{"formula": "Mo3S2Se4", "sg": "Cm", "xc": "r²SCAN+D3(BJ)", "unit cell volume (Z = 2) [Å³]": 352.1}
{"formula": "Fe3PdB", "sg": "Pm-3m", "xc": "DFT (r2SCAN)", "unit cell volume (5 atoms) [Å³]": 60.25}